Q: What does r²SCAN+rVV10 and r²SCAN give for Ag2HgGeSe2S2 [C2]?
A: The largest longitudinal e is 0.45 C/m², the largest longitudinal d is 17.9 pC/N, the largest shear d is 35.2 pC/N, the largest longitudinal g is 120 mV m/N, the largest thickness coupling k2 is 2.6 % and the largest shear thickness coupling k2 is 14.6 %.